| compound | symmetry | case | functional | remark | result |
|---|---|---|---|---|---|
| cobalt tantalum telluride Co$_2$TaTe$_6$ | No. 12 | - | r2SCAN+rVV10 | - | total DOS at the Fermi energy calculated with SOC 0.20 per eV per atom |
| Pd$_2$AuZn intermetallic | No. 123 | - | r2SCAN | - | net magnetic moment μ 0.00 μ_B/atom |
| C$_3$H$_4$N$_4$ | No. 14 | - | r2SCAN+SOC | - | spin splitting ΔE$_{VB}$ 0.00 meV; coefficient α of the SOC-induced valence-band spin splitting 0.00 eV Å; conduction-band spin splitting 0.00 meV; coefficient α of the linear-in-k spin splitting in the conduction band 0.00 eV Å |
| Ag$_2$SnSe$_2$S | No. 36 | - | r2SCAN+rVV10 | - | bulk/shear modulus ratio 4.31; v$_l$ 3.34 km/s; v$_t$ 1.41 km/s; mean acoustic wave velocity 1.59 km/s; θ$_D$ 160 K; glass limit of κ$_{lat}$ 0.39 W/m-K |
| Hg$_7$CdInGa$_{15}$O$_{32}$ | No. 160 | - | r2SCAN+rVV10 | - | V/N 11.7 A^3/atom |
| palladium gold telluride Pd$_8$Au$_2$Te | No. 12 | - | r2SCAN | - | mean atoms-in-molecules (AIM) basin volume for Pd 15.3 Å³; mean atoms-in-molecules (AIM) basin volume for Au 17.4 Å³; mean atoms-in-molecules (AIM) basin volume for Te 18.0 Å³ |
| cadmium neptunium iodide Cd$_2$NpI$_8$ | No. 12 | - | r2SCAN+rVV10 | - | minimum cadmium–iodine bond distance d$_{min}$ 2.68 Å; minimum neptunium–iodine bond distance d$_{min}$ 3.01 Å |
| C7H4F2O2 | P21/c | - | r2SCAN+rVV10 | - | minimum hydrogen–oxygen bond distance d$_{min}$ 1.02 Å; minimum carbon–hydrogen bond distance d$_{min}$ 1.08 Å; minimum carbon–oxygen bond distance d$_{min}$ 1.23 Å; minimum carbon–fluorine bond distance d$_{min}$ 1.33 Å; NN C–C separation 1.38 Å |
| Y$_2$Sc$_2$Si$_2$N | No. 139 | - | r2SCAN | - | Si-site V$_{zz}$ -0.64 ×10²¹ V/m²; EFG asymmetry parameter η at the Si site 0.00; N-site V$_{zz}$ 2.72 ×10²¹ V/m²; EFG asymmetry parameter η at the N site 0.00; absolute value of eQV_zz/h at the nitrogen nucleus 1.35 MHz; frequency of the uppermost N NQR line 1.01 MHz |
| Sc$_2$InAl intermetallic | No. 65 | - | r2SCAN | - | interband ε$_2$ at 0.5 eV 39; interband ε$_2$ at 0.75 eV 29; interband ε$_2$ at 1 eV 27; interband ε$_2$ at 1.25 eV 16; interband ε$_2$ at 1.5 eV 17; interband ε$_2$ at 2 eV 17 |
| MgPb3Sn2S6 | C2/m | at 4 GPa | HSE06 | - | unit-cell parameter a 17.68 Å; b-axis lattice constant 4.012 Å; c 8.103 Å; calculated density 6.463 g/cm^3; nearest-neighbor distance averaged over all atoms 2.710 Å; avg. NN distance at the S site (6 neighbors) 2.854 Å |
| LaAgAs | P63/mmc | - | r2SCAN | - | electronic density of states at the Fermi level N(E$_F$) 0.81 per eV per atom |
| sodium hafnium phosphide Na$_8$HfP$_4$ | No. 227 | - | r2SCAN | - | cohesive energy with SOC 2.83 eV/atom |
| magnesium gallium fluoride MgGaF$_5$ | No. 19 | - | r2SCAN shifted to the HSE06 gap | - | long-wavelength index of refraction 1.43; optical permittivity ε$_{opt}$ 2.04; index of refraction at 589 nm 1.43; optical birefringence (λ → ∞) 0.006; birefringence at a wavelength of 589 nm 0.006; V-number 110 |
| hcp Dy | P63/mmc | (10-11) surface, ending in Dy over Dy | r2SCAN | - | surface relaxation Δz of the outer Dy atoms (relative to the slab center, outward positive) -0.11 Å |
| ilmenite-type MgGeO3 | R-3 | Al on Mg's site, in the growth that favours it most | r2SCAN with HSE06 band edges | further charges may be stable | formation energy at the VBM for charge state +1 -2.96 eV; formation energy at the VBM for charge state -1 8.74 eV |